Simulation summary

Crystal, Space group, System, measured, Functional, Remark, Result
Ni2 Pd1 Sc4 Zn1(10-10) slab, R-3m, 5.2 Å slab, -, DFT (r2SCAN), -, E_surf 1.50 J m⁻²
In1 Rh4 Sn3 Sr2, P-4m2, -, -, DFT (r2SCAN), -, σ_abs/V for a small spherical nanoparticle in water at λ = 400–700 nm 27 μm²/μm³; σ_abs/V for a small spherical nanoparticle in water at λ = 700–1350 nm 5.6 μm²/μm³
Sc3NiGa3Ge2, P-62m, "(10-10) surface, 11.4 Å film", -, DFT-PBEsol, -, electron work function 3.61 eV
Al2 Ni1 O5, C2/m, -, -, r2SCAN+U, -, computed direct band gap 1.68 eV
Mn3B7O13Cl, F-43c, -, -, r2SCAN+U, -, electron band mass 1.40 m0
Al1 C2 Hf1 Ta2, P6_3/mmc, -, -, DFT (r2SCAN), -, "lightness (L*) 75; colour parameter a* 3; CIELAB b* (+ yellow, − blue) 3; colour coordinate C* (CIELAB) 4"
Ca5 In1 Pd2, I4/mcm, -, -, DFT (r2SCAN), -, D(E_F) 0.28 per eV per atom
Ca6CBi2, P-3m1, -, -, DFT (r2SCAN), -, cell volume per atom 29.1 Å3/atom
Ca1 Cu4 Rh1, F-43m, -, -, DFT-PBEsol, -, density of electronic states g(E) within roughly 0.2 eV on either side of the Fermi level 0.402 states/eV per atom; Hill shear modulus 53.67 GPa; polycrystalline Young's modulus (Hill) 141.3 GPa; elastic stiffness coefficient c11 191.3 GPa; elastic stiffness coefficient c12 97.02 GPa; elastic stiffness coefficient c44 58.52 GPa
B1 O3 Sb1 Sr3, P6_3/mmc, "Li_Sr center, 4f (1/3, 2/3, z) with z = 0.61", -, r2SCAN with HSE06 band edges, further charges may be stable, (-1/0) level relative to the valence band maximum 1.03 eV; (-1/0) level's depth below the conduction band minimum 1.90 eV
Ba3 Li4 Sn8, C2/m, -, -, r2SCAN with spin–orbit coupling, "The undoped crystal's own electrons and holes change the coefficient by 10 μV/K or more up to 10²⁰ per cm³ at 300 K, up to 10²¹ at 600 K and up to 10²¹ at 900 K, and the second set's often at heavier doping and lower temperature too. Those values, of which some even have their sign reversed, hang on the overlap, and on giving electrons and holes the same relaxation time. r2SCAN can close a real gap. HSE06 gives these bands no gap", intrinsic Seebeck coefficient along the least conductive principal axis at 300 K -10 μV/K; intrinsic Seebeck coefficient along the least conductive principal axis at 600 K 0 μV/K; intrinsic Seebeck coefficient along the least conductive principal axis at 900 K 17 μV/K
CaSiO3, Pbca, -, "CaSiO3 (perovskite, Pm-3m): bulk modulus = 246 GPa (298 K, extrapolated to zero pressure (unquenchable phase), K0' fixed at 4, XRD compression)", DFT (r2SCAN), -, K_0 82 GPa